Simulation summary

crystal & space group & method & result \\
\hline
Zr5NiSb9 & P4/n & r2SCAN & formation enthalpy -0.64 eV/atom \\
Cs2PdH6 & Fm-3m & HSE06+BSE & RI at 589 nm (incl. excitons) 1.957 \\